Calculated properties

| crystal | space group | functional | remark | result |
|---|---|---|---|---|
| Cu4SnSb | P4/mmm | PET-OMat-S (machine-learned potential) | - | minimum optical phonon frequency ω_min at the Γ point (imaginary modes negative) 30.10 1/cm |
| Ca6InN5 | P6_3/mcm, no. 193 | r2SCAN | has imaginary modes | phonon ω_min (imaginary modes negative) -75 1/cm; maximum phonon frequency 715 1/cm |
| C23H16O | P-1, no. 2 | r2SCAN | - | r2SCAN band gap without spin-orbit coupling 2.53 eV |
| K2MgPt2O6 | C2/m, no. 12 | r2SCAN | - | elastic tensor component C46 12.1 GPa |
| Ba5In2P6 | Pbam, no. 55 | r2SCAN+rVV10 shifted to the HSE06 gap | - | long-wavelength index of refraction 3.06; electronic dielectric constant 9.33; RI at 589 nm 3.52; optical anisotropy Δn in the long-wavelength limit 0.128; optical birefringence at 589 nm 0.756; direct-transition absorption onset at α = 1 × 10⁴ cm⁻¹ 1.40 eV |
| Zr2Ru5GeSi2 | P4/mbm, no. 127 | r2SCAN | - | Zr 4d orbital occupancy per atom 2.9; centroid of the occupied Zr 4d PDOS (EF = 0) -2.77 eV; Ru 4d orbital occupancy per atom 7.5; centroid of the occupied Ru 4d PDOS (EF = 0) -2.87 eV; Ge 4s orbital occupancy per atom 1.3; centroid of the occupied Ge 4s PDOS (EF = 0) -9.71 eV |
| Pbam Bi2Al4O9(010) on P-3m1 SrMg2Sb2(10-11) | - | r2SCAN+rVV10 | - | work of separation 0.58 J/m²; shortest distance across the interface 2.04 angstrom; interface dipole potential -1.05 eV |
| CuZn2InS4 | Pmn21 | r2SCAN | - | shear elastic modulus 31 GPa; modulus of elasticity 82 GPa |